Computed values

| Crystal | Symmetry | Method | Result |
|---|---|---|---|
| KGeCl5 | P4/m, No. 83 | r2SCAN+rVV10 | unit cell volume 197.3 Å³; number of formula units Z 1; volume per atom 28.19 Å³ |
| Al4As3Sb | R3m, No. 160 | DFT (PBE) | unit cell volume (hexagonal axes, 24 atoms) 603.5 Å³ |
| RbCuSe | Pmma, No. 51 | r2SCAN+rVV10 | cell volume 172.4 Å³; number of formula units Z 2 |
| ScB2As3 | P-6m2, No. 187 | PBE+D3(BJ) | conventional cell volume (12 atoms) 195.6 Å³ |
| Rb2HfS3 | C2/m | DFT (PBE) | unit cell volume (24 atoms) 844.6 Å³ |
| ScAuGe | P6_3mc, No. 186 | PET-OMat-S (machine-learned potential) | unit cell volume (Z = 2) 114.0 Å³; volume per atom 19.01 Å³ |
| NaCuS | P6_3/mmc, No. 194 | HSE12s | unit cell volume (Z = 2) 108.1 Å³; volume per atom 18.02 Å³ |
| tantalum trichloride | C2/m, No. 12 | r2SCAN0 | unit-cell volume 390.1 Å³; number of formula units Z 4 |
| Ta3SbO9 | Pnma, No. 62 | r2SCAN meta-GGA | unit cell volume (52 atoms) 640.6 Å³ |
| Co3PtC | Pm-3m, No. 221 | r2SCAN meta-GGA | unit cell volume (5 atoms) 55.10 Å³; volume per atom 11.02 Å³ |
| AgMnF4 | C2/m, No. 12 | r2SCAN+U+rVV10 | unit cell volume 168.0 Å³; number of formula units Z 2 |
| Zr10Pb3B16 | P3m1, No. 156 | r2SCAN meta-GGA | cell volume 370.9 Å³; number of formula units Z 1 |
| FeNiB2 | Amm2, No. 38 | r2SCAN meta-GGA | volume of the conventional unit cell 63.68 Å³; number of formula units Z 2 |
| Na2Ti2Sb2O | I4/mmm, No. 139 | MACE-MPA-0 (machine-learned potential) | cell volume V (14 atoms) 286.3 Å³; volume per atom 20.45 Å³ |
| ullmannite-type NiSbSe | - | r2SCAN+rVV10 | volume of the unit cell (12 atoms) 223.9 Å³ |
| K2TlAlTe4 | I-42m, No. 121 | DFT (PBEsol) | volume of the unit cell 521.0 Å³; number of atoms in the cell 16 |